First-principles data

Within PBEsol, cubic V3Fe (Pm-3n, No. 223) is found to have a unit-cell volume (Z = 2) of 96.69 Å³.
orthorhombic Ge2SnSe2Te (Imm2, No. 44) was studied in PBEsol, where its unit cell volume (Z = 2) equals 298.2 Å³.
B2 SbIn was studied in PBEsol, where its volume of the unit cell (Z = 1) equals 51.83 Å³ and its volume per atom equals 25.91 Å³.
Within r2SCAN50, cubic BaLa2O4 (Fd-3m, No. 227) is found to have a unit-cell volume of 1135 Å³ and a number of formula units Z of 8.
CaZnC2O6 (R-3) was studied in PET-OMAD-S (machine-learned potential), where its cell volume V (hexagonal axes) equals 319.6 Å³, its number of atoms in the cell equals 30 and its volume per atom equals 10.65 Å³.
Within r²SCAN, hexagonal Hf5In (P-62m, No. 189) is found to have a unit-cell volume of 132.3 Å³ and a number of atoms in the cell of 6.
SrInCuS3 (Cmcm) was studied in r²SCAN, where its unit cell volume equals 500.5 Å³ and its number of formula units Z equals 4.
Within PBE, monoclinic NaCrP2S6 (P2/c, No. 13) is found to have a unit cell volume of 496.6 Å³, a number of formula units Z of 2 and a volume per atom of 24.83 Å³.
orthorhombic BaSrO4 (Cmmm, No. 65) was studied in PBEsol, where its unit cell volume equals 179.6 Å³, its number of formula units Z equals 2 and its volume per atom equals 14.96 Å³.
tetragonal Cd2SSe (P-4m2, No. 115) was studied in PBEsol, where its unit cell volume (4 atoms) equals 105.9 Å³ and its volume per atom equals 26.47 Å³.
orthorhombic MgPb3Se2Te2 (Cmmm, No. 65) was studied in r²SCAN, where its conventional cell volume (16 atoms) equals 482.3 Å³ and its volume per atom equals 30.14 Å³.
Within PBEsol, tetragonal SmMg3Bi (P4/nmm, No. 129) is found to have a volume of the unit cell (Z = 2) of 251.2 Å³.